First-principles data

Q: What does r²SCAN+rVV10 give for Cs4Sn3Br12 [P4/m] (spin polarization neglected)?
A: The ρ_calc is 4.44 g/cm³, the atomisation energy per atom is 3.02 eV atom⁻¹ and the DOS at the Fermi level is 0.206 per eV per atom.

Task: estimate the r2SCAN result for CaMnSi [P4/nmm].
Answer: ρ_calc 3.29 g/cm³, formation energy with respect to competing phases -84 meV per atom and atomisation energy per atom 3.85 eV atom⁻¹

Task: estimate the r2SCAN result for CsLa2Br4Cl [I4/mcm].
Answer: ρ_calc 4.70 g/cm³, formation energy with respect to competing phases 35 meV per atom and atomisation energy per atom 4.02 eV atom⁻¹

Task: estimate the PBE result for Fe3Co4S [Im-3m].
Answer: ρ_calc 7.77 g/cm³, formation energy with respect to competing phases 265 meV per atom, atomisation energy per atom 4.65 eV atom⁻¹ and DOS at the Fermi level 0.75 per eV per atom

Q: What does r²SCAN+rVV10 give for silicon dicarbodiimide [P-4]?
A: The ρ_calc is 1.51 g/cm³, the formation energy with respect to competing phases is 256 meV per atom and the atomisation energy per atom is 5.84 eV atom⁻¹.

Experiment gives Pm2O3 (phase not stated) a density of 7.3 g/cm³.
Task: estimate the r2SCAN result for promethium oxide [R-3c].
Answer: ρ_calc 6.93 g/cm³

Task: estimate the r²SCAN+rVV10 result for LiSbN2 [Pmc21].
Answer: ρ_calc 5.08 g/cm³, formation energy with respect to competing phases 179 meV per atom and atomisation energy per atom 3.59 eV atom⁻¹

Task: estimate the r2SCAN result for CaYRh [Pnma].
Answer: ρ_calc 5.08 g/cm³, formation energy with respect to competing phases 51 meV per atom, atomisation energy per atom 4.41 eV atom⁻¹ and DOS at the Fermi level 0.25 per eV per atom

Q: What does r2SCAN give for CaBiO2Br [Cmcm]?
A: The ρ_calc is 6.04 g/cm³, the formation energy with respect to competing phases is -79 meV per atom and the atomisation energy per atom is 4.39 eV atom⁻¹.

Experimentally, MgSiO3 (R-3) has a density of 3.8 g/cm³ (akimotoite).
Task: estimate the r2SCAN result for ilmenite-type magnesium metasilicate.
Answer: ρ_calc 3.81 g/cm³, formation energy with respect to competing phases 109 meV per atom and atomisation energy per atom 5.94 eV atom⁻¹

Q: What does r²SCAN+rVV10 give for LiCuSc2Se4 [R-3m]?
A: The ρ_calc is 5.04 g/cm³, the formation energy with respect to competing phases is 30 meV per atom and the atomisation energy per atom is 4.66 eV atom⁻¹.

Q: What does PBE give for LiAg2Sb [Fm-3m]?
A: The ρ_calc is 7.36 g/cm³, the formation energy with respect to competing phases is 23 meV per atom, the atomisation energy per atom is 2.55 eV atom⁻¹ and the DOS at the Fermi level is 0.11 per eV per atom.

Task: estimate the r2SCAN result for BaCdTl [P63/mmc].
Answer: ρ_calc 7.50 g/cm³, formation energy with respect to competing phases -9 meV per atom, atomisation energy per atom 2.19 eV atom⁻¹ and DOS at the Fermi level 0.22 per eV per atom

Measurements on Gd(OH)3 (P63/m) find a density of 5.56 g/cm³.
Task: estimate the r2SCAN result for Gd(OH)3 [P63/m].
Answer: ρ_calc 5.51 g/cm³, formation energy with respect to competing phases -28 meV per atom and atomisation energy per atom 4.86 eV atom⁻¹

Q: What does r2SCAN give for Hg2NI [P63/mmc]?
A: The ρ_calc is 7.87 g/cm³, the formation energy with respect to competing phases is 381 meV per atom and the atomisation energy per atom is 1.53 eV atom⁻¹.

Q: What does r²SCAN+rVV10 give for LiCa2PtN2 [Pmmm]?
A: The ρ_calc is 5.32 g/cm³, the formation energy with respect to competing phases is 16 meV per atom, the atomisation energy per atom is 4.45 eV atom⁻¹ and the DOS at the Fermi level is 0.14 per eV per atom.

Task: estimate the r²SCAN+rVV10 result for CaEuSnCl6 [P-6].
Answer: ρ_calc 4.10 g/cm³ and atomisation energy per atom 4.02 eV atom⁻¹

In experiments on PbB2O4 (phase not stated), the density is 5.598 g/cm³.
Task: estimate the r2SCAN result for lead metaborate [Pbcn].
Answer: ρ_calc 5.55 g/cm³, formation energy with respect to competing phases 25 meV per atom and atomisation energy per atom 6.04 eV atom⁻¹

Q: What does r2SCAN give for LiTaWO6 [P42nm]?
A: The ρ_calc is 7.72 g/cm³, the formation energy with respect to competing phases is 34 meV per atom and the atomisation energy per atom is 6.48 eV atom⁻¹.

Task: estimate the r2SCAN result for Zn2Ni3ScO8 [R-3m].
Answer: ρ_calc 5.56 g/cm³, formation energy with respect to competing phases 45 meV per atom, atomisation energy per atom 4.84 eV atom⁻¹ and DOS at the Fermi level 0.21 per eV per atom

Q: What does r2SCAN give for LaPd2Al2 [P4/nmm]?
A: The ρ_calc is 6.83 g/cm³, the formation energy with respect to competing phases is 0 meV per atom, the atomisation energy per atom is 4.75 eV atom⁻¹ and the DOS at the Fermi level is 0.71 per eV per atom.

Task: estimate the r²SCAN+rVV10 result for Bi4As2Te3 [P-3m1].
Answer: ρ_calc 8.10 g/cm³, formation energy with respect to competing phases 28 meV per atom and atomisation energy per atom 2.79 eV atom⁻¹

Q: What does r2SCAN give for Rb2Ag(CN)2 [P-1]?
A: The ρ_calc is 2.42 g/cm³, the formation energy with respect to competing phases is 308 meV per atom and the atomisation energy per atom is 4.26 eV atom⁻¹.

Task: estimate the r2SCAN result for lutetium oxychloride [P4/nmm].
Answer: ρ_calc 7.77 g/cm³, formation energy with respect to competing phases 69 meV per atom and atomisation energy per atom 6.10 eV atom⁻¹

Task: estimate the r²SCAN+rVV10 result for KAu [Fm-3m].
Answer: ρ_calc 5.55 g/cm³, formation energy with respect to competing phases 127 meV per atom and atomisation energy per atom 2.51 eV atom⁻¹

Q: What does rev-vdW-DF2 give for PtSe2Br6 [P-1]?
A: The ρ_calc is 4.99 g/cm³ and the formation energy with respect to competing phases is 64 meV per atom.

Q: What does PBEsol give for RbKSiO3 [P21]?
A: The ρ_calc is 3.35 g/cm³.

Task: estimate the r2SCAN result for BiAlTeO6 [P312].
Answer: ρ_calc 6.81 g/cm³, formation energy with respect to competing phases -12 meV per atom and atomisation energy per atom 4.63 eV atom⁻¹

Task: estimate the r2SCAN result for Mn2Co2RhSb [P4mm].
Answer: ρ_calc 9.28 g/cm³, atomisation energy per atom 4.27 eV atom⁻¹ and DOS at the Fermi level 0.25 per eV per atom

Task: estimate the r²SCAN+rVV10 result for ZrGeTe4 [Cmc21].
Answer: ρ_calc 6.23 g/cm³ and atomisation energy per atom 3.94 eV atom⁻¹

Task: estimate the r2SCAN result for YbNi4P2 [P42/mnm].
Answer: ρ_calc 8.89 g/cm³, atomisation energy per atom 4.73 eV atom⁻¹ and DOS at the Fermi level 0.82 per eV per atom

Experiment gives KFe2S3 (Cmcm) a density of 3.1 g/cm³ (rasvumite).
Q: What does r2SCAN give for KFe2S3 [Cmcm]?
A: The ρ_calc is 2.75 g/cm³ and the atomisation energy per atom is 3.90 eV atom⁻¹.